Calculated properties

[r²SCAN+U] PuCa2Cs3O6 (C2/m): computed direct band gap = 2.03 eV, computed fundamental gap including spin–orbit effects = 2.00 eV
[r²SCAN+rVV10] Sn3SrTe4 (P4/mmm), Sn-119 Moessbauer spectrometry: ⟨δ⟩ relative to CaSnO3 or SnO2 = 3.58 mm/s